Calculated properties

r2SCAN+rVV10 predicts that triclinic C₆H₁₁N₇O₄ (P-1) has an electrons per atom (filled shells, N 2p) of 3.7 and a band centre from the valence band top (filled shells, N 2p) of -6.03 eV. r2SCAN+rVV10 gives Fr8Br3Cl5 (R-3m) an electrons per atom (filled shells, Br 4p) of 5.8, a band centre from the valence band top (filled shells, Br 4p) of -0.18 eV, an electrons per atom (filled shells, Cl 3p) of 5.8 and a band centre from the valence band top (filled shells, Cl 3p) of -0.56 eV. r2SCAN predicts that orthorhombic YCoSn₃ (Cmmm) has an electrons per atom (filled shells, Y 4d) of 2.1, a band centre from the Fermi level (filled shells, Y 4d) of -2.27 eV, an electrons per atom (filled shells, Co 3d) of 8.1, a band centre from the Fermi level (filled shells, Co 3d) of -1.48 eV, an electrons per atom (filled shells, Sn 5s) of 1.4 and a band centre from the Fermi level (filled shells, Sn 5s) of -7.75 eV. r2SCAN gives tetragonal Fe₆AlSi (P4/mmm) an electrons per atom (filled shells, Fe 3d) of 6.8, a band centre from the Fermi level (filled shells, Fe 3d) of -2.87 eV, an electrons per atom (filled shells, Al 3p) of 2.6, a band centre from the Fermi level (filled shells, Al 3p) of -4.08 eV, an electrons per atom (filled shells, Si 3p) of 3.2 and a band centre from the Fermi level (filled shells, Si 3p) of -4.82 eV. r2SCAN+rVV10 gives orthorhombic C₂H₂CdIN₃S (Pbcn) an electrons per atom (filled shells, Cd 4d) of 10, a band centre from the valence band top (filled shells, Cd 4d) of -7.41 eV, an electrons per atom (filled shells, C 2p) of 2.3, a band centre from the valence band top (filled shells, C 2p) of -6.18 eV, an electrons per atom (filled shells, N 2p) of 3.6 and a band centre from the valence band top (filled shells, N 2p) of -5.72 eV. r2SCAN predicts that tetragonal TiPd₆Au (P4/mmm) has an electrons per atom (filled shells, Ti 3d) of 2.6, a band centre from the Fermi level (filled shells, Ti 3d) of -2.49 eV, an electrons per atom (filled shells, Pd 4d) of 9.3, a band centre from the Fermi level (filled shells, Pd 4d) of -2.69 eV, an electrons per atom (filled shells, Au 5d) of 9.7 and a band centre from the Fermi level (filled shells, Au 5d) of -4.20 eV. r2SCAN gives HfTiMn2 (Fm-3m) an electrons per atom (filled shells, Hf 5d) of 3.2, a band centre from the Fermi level (filled shells, Hf 5d) of -2.13 eV, an electrons per atom (filled shells, Ti 3d) of 2.9, a band centre from the Fermi level (filled shells, Ti 3d) of -1.47 eV, an electrons per atom (filled shells, Mn 3d) of 5.8 and a band centre from the Fermi level (filled shells, Mn 3d) of -2.22 eV. r2SCAN predicts that tetragonal La₃Rh₂(CN)₂N (I4/mmm) has an electrons per atom (filled shells, La 5d) of 1.6, a band centre from the Fermi level (filled shells, La 5d) of -3.14 eV, an electrons per atom (filled shells, La 4f) of 0.2, a band centre from the Fermi level (filled shells, La 4f) of -2.58 eV, an electrons per atom (filled shells, Rh 4d) of 8.1 and a band centre from the Fermi level (filled shells, Rh 4d) of -3.27 eV. r2SCAN gives TbNiGa (Pnma) an electrons per atom (filled shells, Tb 5d) of 2.2, a band centre from the Fermi level (filled shells, Tb 5d) of -2.44 eV, an electrons per atom (filled shells, Ni 3d) of 8.8, a band centre from the Fermi level (filled shells, Ni 3d) of -1.87 eV, an electrons per atom (filled shells, Ga 4s) of 1.2 and a band centre from the Fermi level (filled shells, Ga 4s) of -6.68 eV. r2SCAN predicts that orthorhombic La₃Pd₂Sn₃ (Cmcm) has an electrons per atom (filled shells, La 5d) of 2.0, a band centre from the Fermi level (filled shells, La 5d) of -2.03 eV, an electrons per atom (filled shells, La 4f) of 0.2, a band centre from the Fermi level (filled shells, La 4f) of -1.43 eV, an electrons per atom (filled shells, Pd 4d) of 9.3 and a band centre from the Fermi level (filled shells, Pd 4d) of -2.99 eV. r2SCAN predicts that RbCuHfSe2S (Cmcm) has an electrons per atom (filled shells, Rb 4p) of 6.0, a band centre from the valence band top (filled shells, Rb 4p) of -11.47 eV, an electrons per atom (filled shells, Cu 3d) of 9.7, a band centre from the valence band top (filled shells, Cu 3d) of -2.38 eV, an electrons per atom (filled shells, Hf 5d) of 2.7 and an electrons per atom (filled shells, Se 4p) of 4.8. r2SCAN+rVV10 predicts that monoclinic Na₂Pb₃CeSe₆ (C2/m) has an electrons per atom (filled shells, Se 4p) of 4.7 and a band centre from the valence band top (filled shells, Se 4p) of -1.90 eV. r2SCAN gives tetragonal CrMn₂Ni (P4/mmm) an electrons per atom (filled shells, Cr 3d) of 5.1, a band centre from the Fermi level (filled shells, Cr 3d) of -2.81 eV, an electrons per atom (filled shells, Mn 3d) of 5.6, a band centre from the Fermi level (filled shells, Mn 3d) of -3.35 eV, an electrons per atom (filled shells, Ni 3d) of 8.8 and a band centre from the Fermi level (filled shells, Ni 3d) of -2.75 eV. r2SCAN predicts that orthorhombic Ca₂Ga₃Ge (Pmm2) has an electrons per atom (filled shells, Ge 4p) of 3.3 and a band centre from the Fermi level (filled shells, Ge 4p) of -3.04 eV. r2SCAN predicts that AgAu3Si (Amm2) has an electrons per atom (filled shells, Ag 4d) of 9.9, a band centre from the Fermi level (filled shells, Ag 4d) of -4.45 eV, an electrons per atom (filled shells, Au 5d) of 9.7, a band centre from the Fermi level (filled shells, Au 5d) of -4.87 eV, an electrons per atom (filled shells, Si 3p) of 2.9 and a band centre from the Fermi level (filled shells, Si 3p) of -4.54 eV. r2SCAN predicts that BaSrBiMgO6 (F-43m) has an electrons per atom (filled shells, O 2p) of 5.2 and a band centre from the Fermi level (filled shells, O 2p) of -1.59 eV.